HSE06 predicts that CaAg₂Bi₂ in P2₁/m, monoclinic has a computed band gap of 0.00 eV.

PBEsol gives a (100)-oriented LaRhGa surface in P4/nmm, tetragonal (slab thickness = 10.7 Å) a work function of 3.30 eV.

r2SCAN predicts that ZrGe3 in Cmcm has a density of 6.99 g/cm³, an energy above competing phases of 99 meV/atom, a cohesive energy of 4.70 eV/atom and a states at Fermi level of 0.24 per eV per atom.

PBEsol+U predicts that Pr₃IrO₇ in Cmcm, orthorhombic (remark: has imaginary modes) has an electronic permittivity of 7.30, a refractive index of 2.70, a birefringence of 0.053, a reflectance below the gap of 0.211, an electronic polarisability of 24.9 Å³ per formula unit and a highest polar longitudinal frequency of 653 cm-1.

r2SCAN gives CaYAuSi₃ in Fmmm, orthorhombic a mean Bader charge (Ca) of 1.39 e, a mean Bader charge (Y) of 1.75 e, a mean Bader charge (Au) of -1.77 e and a mean Bader charge (Si) of -0.45 e.

r2SCAN+rVV10 predicts that Y₂TiTe₄ in C2/m, monoclinic has an energy of formation of -1.41 eV/atom.

HSE06 predicts that FeCo₂PtNi₄ in Pmmm, orthorhombic has a computed band gap of 0.00 eV.

r2SCAN+rVV10 gives AuSiTe in C2/m, monoclinic a layer thickness between outermost nuclei of 5.69 Å, a layer spacing in the crystal of 7.86 Å and a shortest contact between layers of 3.74 Å.

r2SCAN predicts that sodalite-type Ca₄Al₆O₁₂Te (remark: signs depend on the cell's orientation) has an ions' part of the Pockels coefficient (r41) of -0.18 pm/V.

r2SCAN predicts that HfTi2NbC4 in P2/m has a states at the Fermi level of 0.21 per eV per atom.

r2SCAN gives Ac₂Y₄O₈IBr in I4/mmm, tetragonal a hole mass (harmonic mean over directions) of 1.541 m_e.

r2SCAN+rVV10 with HSE06 band edges gives the tetragonal Hf₃Te₂(001)/M-fergusonite PrNbO₄(110) interface (remark: this method failed a lab check: a barrier's change between two metals on one substrate; 4f levels left out) an electron barrier of 3.34 eV and a hole barrier of 1.90 eV.

r2SCAN+rVV10 predicts that Cs3HoSc2Te6 in C2/m has an energy of formation of -1.54 eV/atom.

r2SCAN gives a (010)-oriented Zn₄In₂As₃I₅ surface in Pmm2, orthorhombic (another termination) (remark: may be polar) a surface energy of 0.50 J/m2.

r2SCAN+rVV10 gives AgIn2Po3At in Cm an energy above hull of 38 meV/atom, a density of 7.20 g/cm³, a formation energy with spin-orbit coupling of -0.151 eV/atom and a states at Fermi level with spin-orbit coupling of 0.005 per eV per atom.

r2SCAN predicts that matlockite-type yttrium oxychloride (300 K) has a lattice thermal conductivity (a) of 7.2 W/(m K), a lattice thermal conductivity (b) of 7.2 W/(m K) and a lattice thermal conductivity (c) of 1.7 W/(m K).

r2SCAN with spin–orbit coupling predicts that HgSbAs in R3m, rhombohedral (remark: The undoped crystal's own electrons and holes change the coefficient by 10 μV/K or more up to 10²¹ per cm³ at 300 K, up to 10²¹ at 600 K and up to 10²¹ at 900 K, and the second set's often at heavier doping and lower temperature too. Those values, of which some even have their sign reversed, hang on the overlap, and on giving electrons and holes the same relaxation time. r2SCAN can close a real gap. HSE06 gives these bands no gap) has a undoped Seebeck coefficient (a, 300 K) of -21 μV/K, a undoped Seebeck coefficient (a, 600 K) of -40 μV/K, a undoped Seebeck coefficient (a, 900 K) of -54 μV/K, a undoped Seebeck coefficient (c, 300 K) of -16 μV/K, a undoped Seebeck coefficient (c, 600 K) of -29 μV/K and a undoped Seebeck coefficient (c, 900 K) of -38 μV/K.

r2SCAN+rVV10 shifted to the HSE06 gap gives C₁₅H₉F₅N₂O₂ in P-1, triclinic an onset of direct absorption at 1 per μm of 4.11 eV, a computed onset above band gap of 0.02 eV, an onset of direct absorption at 10 per μm of 4.81 eV, a direct absorption at 589 nm of 0.00 per μm and an efficiency of an ideal solar cell 0.5 μm thick by direct absorption of 0.0 %.

PET-OMAD-S (machine-learned potential) predicts that Sn₂Ge₅S₇ in R-3m, rhombohedral has a volume of 20.2 Å³/atom.

r2SCAN predicts that Y2MnAlC in P4/mmm has a field gradient Vzz (Al) of -0.42 ×10²¹ V/m², a field gradient's asymmetry (Al) of 0.00, a quadrupole coupling size (Al) of 1.50 MHz, a highest NQR line (Al) of 0.450 MHz, a field gradient Vzz (C) of -0.79 ×10²¹ V/m² and a field gradient's asymmetry (C) of 0.00.

AM05 predicts that Sc3SnO in Pm-3m has a volume of 17.1 Å³/atom.

HSE06+BSE gives BaBiO2Cl in Cmcm a binding energy of the lowest direct exciton of 0.863 eV and a refractive index at 589 nm with excitons of 2.141.

r2SCAN gives La₈IrIn₃ in P6₃mc, hexagonal an electrons per atom (filled shells, In 5s) of 1.2, a band centre from the Fermi level (filled shells, In 5s) of -5.38 eV, an electrons per atom (filled shells, In 5p) of 2.2 and a band centre from the Fermi level (filled shells, In 5p) of -1.36 eV.

HSE06 gives titanium replacing silicon (TiSi) in glassy Si–N–O (36.4 at.% Si, 18.2 at.% N and 45.5 at.% O) (⟨…⟩ over sites) (remark: this method missed its lab check in oxides; a learned potential made the glass; HSE06 spreads holes too much in silica) a vertical level above valence band (charge 0 to -1) of 5.13 eV, a vertical level below conduction band (charge 0 to -1) of 0.33 eV, a vertical level above valence band (charge -1 to 0) of 2.36 eV, a vertical level below conduction band (charge -1 to 0) of 3.09 eV, a vertical level above valence band (charge -2 to -1) of 2.64 eV and a vertical level below conduction band (charge -2 to -1) of 2.89 eV.

r2SCAN gives La₈RhIr₃Au₃ in R-3m, rhombohedral a width of hyperbolic range of 0.00 eV and a mean interband ε2 from 800 to 2500 nm of 29.

r2SCAN+U predicts that CoFeSbO₆ in P-31c, trigonal has a volume of 10.2 Å³/atom.

r2SCAN+rVV10 predicts that cubic HfN(100) on top of C-type Lu₂Si₂O₇(010) (remark: this method failed a lab check: work of separation) has a work of separation of 1.68 J/m².

r2SCAN gives AlTaO₄ (aluminum tantalate) in I4₁md, tetragonal (300 K) a frequency below which heat is carried in 100 nm grains (50%) of 98 cm-1 and a frequency below which heat is carried in 100 nm grains (90%) of 289 cm-1.

r2SCAN+rVV10 gives CsAgPS₃ in C2/m, monoclinic a field gradient Vzz (Cs) of 4.84 ×10²¹ V/m², a field gradient's asymmetry (Cs) of 0.84, a quadrupole coupling size (Cs) of 0.401 MHz, a highest NQR line (Cs) of 0.079 MHz, a field gradient Vzz (Ag) of -22.9 ×10²¹ V/m² and a field gradient's asymmetry (Ag) of 0.14.

r2SCAN+rVV10 gives C₁₄H₁₂ClNO₃ in P-1, triclinic a hole mass (at 2° from [1−11]) of 2.9 m_e and a hole mass (at 23° from a) of 28 m_e.

r2SCAN gives La₂₁Fe₈C₁₂Bi₇ in Fm-3m, cubic (remark: With all its spins parallel, the crystal lies 53 meV per spin above this order in r2SCAN, which is far less than in the model. So its spins don't follow the model, and none of these values can be relied on) a mean spins as shares of the whole spin (Fe) of 1.80 μB.

r2SCAN gives La₃NiAlS₇ in P6₃, hexagonal (600 K) a lattice thermal conductivity of 1.0 W/(m K), an isotopically pure lattice thermal conductivity of 1.0 W/(m K), a lattice thermal conductivity in 100 nm grains of 0.85 W/(m K), a lattice thermal diffusivity of 0.57 mm²/s, an isochoric heat capacity of 1.78 MJ/(m³ K) and a heat capacity weighted anharmonic linewidth percent of frequency of 5.2.